Computed values

compound, space group, method, "S (undoped, 300 K) [uV/K]", "S (undoped, 600 K) [uV/K]", "S (undoped, 900 K) [uV/K]"
AuPrGe, P6_3mc, HSE06, -10, -13, -12